{"compound": "MnRh7", "space_group": "Fm-3m", "method": "r2SCAN", "density of states at the Fermi energy [per eV per atom]": 1.06}
{"compound": "CaSn2O3", "space_group": "Pnma, No. 62", "method": "r²SCAN+rVV10", "Ca-site Vzz [×10²¹ V/m²]": 2.80, "EFG asymmetry (Ca)": 0.22, "abs(CQ) for Ca [MHz]": 2.76, "highest ν_NQR(Ca) [MHz]": 0.588, "Sn-site Vzz [×10²¹ V/m²]": -27.0, "EFG asymmetry (Sn)": 0.31}
{"compound": "LiCo6P4", "space_group": "P-6m2, No. 187", "method": "r2SCAN", "fractional change in magnetic moment per fractional change in volume": 3.77, "bulk modulus of elasticity [GPa]": 209}
{"compound": "Sm2Pd2In", "space_group": "P4/mbm", "method": "r2SCAN", "C11 [GPa]": 118, "C12 [GPa]": 73.2, "C13 [GPa]": 73.3, "C33 [GPa]": 116, "C44 [GPa]": 42.5, "C66 [GPa]": 40.1}
{"compound": "Cr4In", "space_group": "I4/m, No. 87", "method": "AM05", "remark": "not the ground state; doubtful: it includes the strain energy of another functional's geometry", "formation enthalpy [eV per atom]": 0.31}
{"compound": "MgNiP", "space_group": "P-62m", "method": "r2SCAN", "V/N [Å^3/atom]": 13.4}
{"compound": "LaY2Al9", "space_group": "R-3m, No. 166", "method": "r²SCAN with the coupling to phonons", "electronic heat capacity coefficient calculated with r2SCAN, after any correction for spin-orbit interaction [mJ/(mol K²)]": 14.97}
{"compound": "CuIrTe4", "space_group": "C2/m", "method": "r²SCAN+rVV10", "density of states at the Fermi energy [per eV per atom]": 0.38}
{"compound": "BaIn2SiSeS5", "space_group": "P31, No. 144", "method": "HSE06+D3", "V/N [Å^3/atom]": 24.6}
{"compound": "BaSrScAsO6", "space_group": "F-43m, No. 216", "method": "PBEsol", "calculated Eg (direct) [eV]": 3.168}
{"compound": "Sr4(CN2)N2", "space_group": "Pnma, No. 62", "method": "r²SCAN with spin–orbit coupling", "remark": "The undoped crystal's own electrons and holes change the coefficient by 10 μV/K or more up to 10¹⁸ per cm³ at 900 K, and the second set's often at heavier doping and lower temperature too. Those values hang on the gap, and on giving electrons and holes the same relaxation time. r2SCAN usually makes a gap too narrow; The holes are so heavy that they may hop rather than move in bands, which the calculation assumes", "a-axis Seebeck coefficient αa (undoped, T = 900 K) [uV/K]": -708, "undoped thermopower at 900 K with ∇T along b [uV/K]": -840, "intrinsic c-axis thermopower at 900 K [uV/K]": -835}
{"compound": "TlAtO3", "space_group": "R3m, No. 160", "method": "r²SCAN shifted to the HSE06 gap", "ordinary refractive index at 589 nm": 2.73, "refractive index at 589 nm for light polarized along c": 2.50}
{"compound": "ordered Cs2Te0.5Se0.5", "space_group": "P4/mmm, No. 123", "method": "r²SCAN+rVV10", "in-plane (ab) hole effective mass [mₑ]": 2.3, "hole mass parallel to the c-axis [mₑ]": 3.9}
{"compound": "AuAg14Bi", "space_group": "Amm2, No. 38", "system": "neutral missing Ag atom (site 1 of 7), 32-atom supercell, referenced to the pure elements", "method": "PBEsol", "E_f [eV]": 1.01}
{"compound": "KHg2FeCl8", "space_group": "P-1", "method": "HSE06", "calculated VBM–CBM gap [eV]": 2.85}
{"compound": "La2Pd2Cu", "space_group": "C2/m, No. 12", "method": "r2SCAN", "CIE 1976 lightness": 74, "CIELAB a*": 3, "CIELAB b*": 2, "chroma C*": 4}